Computed values

C6H6NO8PrS in P-1 by r2SCAN+rVV10 => average Bader charge of N -0.71 e, average Bader charge of H 0.31 e, average Bader charge of Pr 2.39 e, average Bader charge of C 0.44 e, average Bader charge of O -1.28 e, average Bader charge of S 4.08 e
Si clathrate V by r²SCAN => E_above_hull 85 meV per atom, cohesive energy 4.58 eV atom⁻¹, crystallographic density D_x 2.00 g/cc; vs measured: Si (Fd-3m): cohesive energy 4.63 eV per atom (experimental), density 2.3283 g/cm³ (293 K)
Rb5Li4CuMg2Zn3TeS9 in Imm2 by r²SCAN => electronic dielectric permittivity ε_el (r2SCAN meta-GGA) 4.18
Dy3TaO7 in C222_1 by r²SCAN => m_e* 1.60 mₑ
hexagonal ZrO in P-62m, negative charge carriers (e⁻) by r2SCAN + spin-orbit coupling (remark: The undoped crystal's own electrons and holes change the coefficient by 10 μV/K or more up to 10²⁰ per cm³ at 300 K, up to 10²⁰ at 600 K and up to 10²⁰ at 900 K, and the second set's often at heavier doping and lower temperature too. Those values, of which some even have their sign reversed, hang on the overlap, and on giving electrons and holes the same relaxation time. r2SCAN can close a real gap. HSE06 gives these bands no gap) => thermoelectric power at 600 K and a carrier density of 1e+18 cm⁻³ 6 uV/K, thermoelectric power at 600 K and a carrier density of 1e+19 cm⁻³ 4 uV/K, thermoelectric power at 600 K and a carrier density of 1e+20 cm⁻³ -19 uV/K, thermoelectric power at 600 K and a carrier density of 1e+21 cm⁻³ -70 uV/K
Er5Si3 in P6_3/mcm by r²SCAN => ρ (I ∥ a) at 300 K 110 μΩ·cm, electrical resistivity along the c axis at 300 K 120 μΩ·cm
LiFeAs2O7 in C2 by r2SCAN+U and HSE06 => frequency ω of the strongest infrared-active mode 815 1/cm, I_IR of the strongest band 1642 km/mol, total infrared intensity 8756 km/mol, highest LO frequency of the IR-active modes 999 1/cm
Bi2Si3O9 in P6_3/m, C incorporated on the O sublattice, Wyckoff 12i, at 0.08 0.66 0.61 in direct coordinates by r2SCAN with HSE06 band edges => charge-state transition level (2-/-) referenced to the VBM 3.60 eV, charge-state transition level (2-/-) under the CBM 1.48 eV
CaRuRhGe2 in I-4m2 by r²SCAN => ρλ figure of merit along the worst transport axis 20.0 ×10⁻¹⁶ Ω m²
GaCl2Br in C2/m, at 6 GPa by r2SCAN+D3(BJ) => min. optical phonon freq. at Γ (imag. as negative) -40.56 1/cm
Sc6In2B in Fm-3m, partner: GaN(10-10), face: (1 1 1) by r2SCAN with HSE06's edges => electron injection barrier E_CBM − E_F at the junction with GaN(10−10) (r2SCAN, HSE06-corrected band edges) 1.31 eV, Φ_Bp on GaN(10−10) (r2SCAN, HSE06 band edges) 1.89 eV
Y3Pt2In3 in P-62m by SevenNet-0 (machine-learned potential) => elastic constant C44 23.45 GPa, Poisson's ratio (Voigt–Reuss–Hill average) 0.384, longitudinal wave velocity of the polycrystalline aggregate 3.424 km s⁻¹, polycrystalline transverse sound velocity 1.488 km s⁻¹, elastic-constant Debye temperature T_D 174.1 K
ordered YZn2Ga1.5Al0.5 in P-4m2 by r²SCAN => electron occupation of the 4d subshell per yttrium atom 2.3, yttrium 4d band centre (filled states only, Fermi level at zero) -2.36 eV, electron occupation of the 3d subshell per zinc atom 9.9, zinc 3d band centre (filled states only, Fermi level at zero) -7.78 eV, electron occupation of the 4s subshell per gallium atom 1.3, gallium 4s band centre (filled states only, Fermi level at zero) -6.98 eV
BiAlS2 in P2/c by r²SCAN => density of states at the Fermi level with spin-orbit coupling 0.12 per eV per atom
LuB3O6 in P63/mmc by HSE => high-frequency dielectric constant 2.21, lowest Γ-point optical vibrational wavenumber 18 1/cm, highest phonon frequency at Γ with the non-analytical term correction 1541 1/cm
Cs4SnBr6 in R-3c by r2SCAN+rVV10 => average frequency weighted by the Cs partial VDOS 54 1/cm, average frequency weighted by the Sn partial VDOS 88 1/cm, average frequency weighted by the Br partial VDOS 74 1/cm
BiZrO4 in P-1, holes by HSE06 + spin-orbit coupling => thermoelectric power at 300 K and a carrier density of 1e+18 cm⁻³ 712 uV/K, thermoelectric power at 300 K and a carrier density of 1e+19 cm⁻³ 514 uV/K, thermoelectric power at 300 K and a carrier density of 1e+20 cm⁻³ 320 uV/K, thermoelectric power at 300 K and a carrier density of 1e+21 cm⁻³ 132 uV/K
La4SnTe2S in Imma by r2SCAN+rVV10 => reflectivity for light of wavelength 450 nm 28 %, reflectivity for light of wavelength 550 nm 32 %, reflectivity for light of wavelength 633 nm 32 %, reflectivity for light of wavelength 650 nm 32 %
P63/mmc Mo2GaC(0001) on I41/a SrZnF4(101) by r2SCAN+rVV10 (remark: this method failed a lab check: work of separation) => work of separation 1.82 J/m^2
TiGeO4 in P2_1/c by r2SCAN + spin-orbit coupling => undoped electrical conductivity over relaxation time at 900 K 3.3e-05 ×10¹⁸ per Ω m s
Cs4Pa3O10 in I4/mmm, at 600 K by r²SCAN => median speed of heat-carrying phonons along the highest-κ direction 1.9 km s⁻¹, τ_median of heat carriers along the axis of largest κ 2.6 ps
Y3RhIr2Zn2In in Amm2 by r²SCAN => imaginary part of the dielectric constant due to interband transitions at 0.5 eV 84, imaginary part of the dielectric constant due to interband transitions at 0.75 eV 57, imaginary part of the dielectric constant due to interband transitions at 1 eV 32, imaginary part of the dielectric constant due to interband transitions at 1.25 eV 36, imaginary part of the dielectric constant due to interband transitions at 1.5 eV 32, imaginary part of the dielectric constant due to interband transitions at 2 eV 19
LaYCu2O2Se2 in P4mm, holes by HSE06 + spin-orbit coupling => thermoelectric power at 300 K and a carrier density of 1e+18 cm⁻³ 481 uV/K, thermoelectric power at 300 K and a carrier density of 1e+19 cm⁻³ 290 uV/K, thermoelectric power at 300 K and a carrier density of 1e+20 cm⁻³ 142 uV/K, thermoelectric power at 300 K and a carrier density of 1e+21 cm⁻³ 56 uV/K
MgCd5STe5 in P3m1 by M06-HF => calculated largest E_g near the Fermi energy 6.334 eV, calculated gap between the highest occupied and lowest unoccupied levels 6.334 eV
Mg2Rh5SiB2 in P4/mbm by r²SCAN => imaginary part of the dielectric constant due to interband transitions at 3 eV 13, imaginary part of the dielectric constant due to interband transitions at 5 eV 7.2
orthorhombic AgInS2 by r²SCAN => B/G 3.89, longitudinal sound velocity 4.02 km s⁻¹, transverse wave speed c_T 1.76 km s⁻¹, mean sound velocity v_m 1.99 km s⁻¹, θ_D 203 K, minimal lattice thermal conductivity (k_min) 0.50 W/(m K); vs measured: AgInS2 (chalcopyrite, I-42d): Debye temperature 201 K
La2Fe14B in P4_2/mnm by r²SCAN => atomic volume 14.1 A^3/atom
LaAu3Sc4O12 in Im-3 by r²SCAN => r2SCAN-calculated gap in the absence of spin-orbit effects 2.22 eV
ordered Hg0.375Zn0.625S0.75Se0.25 in P3m1 by MACE-MPA-0 (machine-learned potential) => formation energy per atom -0.51 eV atom⁻¹
Ag2Cr2GeS6 in C2/m by r²SCAN => net spin moment 0.00 μB per atom
ordered AgGa0.5Al0.5Se2 in I-4, Si incorporated on the Ga sublattice by r2SCAN+rVV10 with HSE06 band edges => charge-state transition level (0/+) referenced to the VBM 1.86 eV, charge-state transition level (0/+) under the CBM 0.02 eV
Gd6OsO12 in R-3 by r²SCAN => Gd RMS displacement per axis at 0 K 0.031 angstrom, Os RMS displacement per axis at 0 K 0.026 angstrom, O RMS displacement per axis at 0 K 0.056 angstrom